Calculated properties

| crystal | space group | system | functional | remark | result |
|---|---|---|---|---|---|
| ordered In₀.₅Al₀.₅O | R3̄m | electrons as charge carriers | r2SCAN + SOC | The undoped crystal's own electrons and holes change the coefficient by 10 μV/K or more up to 10¹⁸ per cm³ at 300 K, up to 10¹⁹ at 600 K and up to 10²⁰ at 900 K, and the second set's often at heavier doping and lower temperature too. Those values, of which some even have their sign reversed, hang on the gap, and on giving electrons and holes the same relaxation time. r2SCAN usually makes a gap too narrow. HSE06 gives these bands a gap of 0.38 eV | thermoelectric power (TEP) at 900 K with doping of 1e+18 per cubic centimetre 87 uV/K; thermoelectric power (TEP) at 900 K with doping of 1e+19 per cubic centimetre 42 uV/K; thermoelectric power (TEP) at 900 K with doping of 1e+20 per cubic centimetre -224 uV/K; thermoelectric power (TEP) at 900 K with doping of 1e+21 per cubic centimetre -123 uV/K |
| LuCuS2 | P3m1 | at 300 K | r2SCAN meta-GGA | - | lattice thermal conductivity 5.5 W/(m K); lattice thermal conductivity κ_pure of isotopically pure material 5.5 W/(m K); lattice thermal conductivity κ_L for 100 nm grains 2.9 W/(m K); lattice thermal diffusivity α_L 2.8 mm²/s; volumetric heat capacity at constant volume 1.98 MJ/(m³ K); mode-heat-capacity-weighted average anharmonic linewidth as a percentage of frequency 3.1 |
| Hf2ZnGa | P4/mmm | - | r2SCAN meta-GGA | - | electronic density of states at the Fermi level N(E_F) 0.63 per eV per atom |
| K2TiF6 | P-3m1 | - | r2SCAN+U+rVV10, without spin-orbit coupling, over all directions | - | conduction-band effective mass 27.51 m_0 |
| Nb₆PtSn | Pm3̄ | - | DFT-LDA | - | N(E) within ~0.2 eV of E_F 1.416 states/eV per atom |
| AgPbAsO₄ | P1̄ | - | r2SCAN meta-GGA | - | ΔH_f -1.19 eV/atom |
| RhZn3 | Pm-3m | - | r2SCAN meta-GGA | - | interband imaginary permittivity ε″ at 3 eV 8.3; interband imaginary permittivity ε″ at 5 eV 7.6 |
| 1T-HfS₂ | - | - | rVV10 | - | lowest q = 0 optical phonon frequency ν_opt (minus sign if imaginary) 136.4 cm⁻¹ |
| Ca8Rh2Pd | Cm | - | r2SCAN meta-GGA | - | number of electrons in occupied 4d states per Rh atom 9.1; Rh 4d-band center vs. E_F (occupied states) -1.80 eV; number of electrons in occupied 4d states per Pd atom 9.7; Pd 4d-band center vs. E_F (occupied states) -2.86 eV |
| InSbSe₂ | R3̄m | - | DFT (PBEsol) | - | a 4.163 angstrom; c-axis lattice parameter 20.89 angstrom; theoretical density 6.269 g/cm3; average nearest-neighbor distance 2.938 angstrom |
| ordered MgS₀.₆Se₀.₄ | I4̄m2 | - | DFT (PBEsol) | doubtful | hole effective mass (harmonic mean over directions) 1.154 m_0 |
| C₁₅H₁₆N₅O₃ | P1̄ | - | r2SCAN+rVV10 | - | electron effective mass along a 21 m_0 |
| CdSnSbP | Cc | - | r2SCAN+rVV10 | - | average self-force constant of Cd 86 N/m; average self-force constant of Sn 156 N/m; average self-force constant of Sb 130 N/m; average self-force constant of P 149 N/m |
| 57Bi₂O₃–29.9Al₂O₃–13.1GeO₂ glass (mol%) | - | - | r2SCAN+rVV10 | a learned potential made the glass | vibrational specific heat (harmonic, T = 100 K) 0.145 J/g·K; vibrational specific heat (harmonic, T = 150 K) 0.199 J/g·K; vibrational specific heat (harmonic, T = 200 K) 0.240 J/g·K; vibrational specific heat (harmonic, T = 250 K) 0.272 J/g·K; vibrational specific heat (harmonic, T = 300 K) 0.295 J/g·K; vibrational specific heat (harmonic, T = 400 K) 0.325 J/g·K |
| Ca₂Au₇In | P4̄m2 | - | r2SCAN meta-GGA | - | average volume per atom 21.7 Å3/atom |
| Y₈CAs₃Te₃ | R3̄m | - | r2SCAN+rVV10 | - | ħω_p 2.78 eV; root mean square (RMS) electron velocity on the Fermi surface 3.52 ×10⁵ m/s; ρ_0λ product 25.0 ×10⁻¹⁶ Ω m²; lowest plasma frequency ω_p 2.00 eV; maximum plasma energy ħω_p 3.10 eV; ρ_0λ along the best axis 20.3 ×10⁻¹⁶ Ω m² |
| La₃Ir₂ | R3̄c | - | r2SCAN meta-GGA | - | wavelength of the dip in R(λ) 650 nm; minimum reflectance of the dip 40 % |
| PtIn | C2/m | - | r2SCAN meta-GGA | - | B_0 147 GPa |
| Ti₃FeNi₁₂ | P4/mmm | - | r2SCAN meta-GGA | - | magnetization M 0.00 μB/atom |
| amorphous Zn69In16Mg15 oxide | - | - | r2SCAN with HSE06's shift | a learned potential made the glass | refractive index at 633 nm 2.053 |
| PrAl₂Si₂ | P3̄m1 | - | r2SCAN meta-GGA | - | spectral width of the hyperbolic regime 0.52 eV; absorptive part ε_2 of the interband dielectric function averaged from 800 to 2500 nm 16 |
| Sc₅RhAg₄ | P4/mmm | - | TM | - | N(E) within ~0.2 eV of E_F 0.830 states/eV per atom |
| WNi₉Sb₂ | P4/mmm | - | r2SCAN meta-GGA | - | ħω_p 2.58 eV; root mean square (RMS) electron velocity on the Fermi surface 1.95 ×10⁵ m/s; ρ_0λ product 16.7 ×10⁻¹⁶ Ω m²; lowest plasma frequency ω_p 1.95 eV; maximum plasma energy ħω_p 2.84 eV; ρ_0λ along the best axis 14.4 ×10⁻¹⁶ Ω m² |
| ScNbGe | I4/mmm | (001)-oriented surface, film thickness 7.4 Å | r2SCAN meta-GGA | - | surface energy 1.00 J m-2 |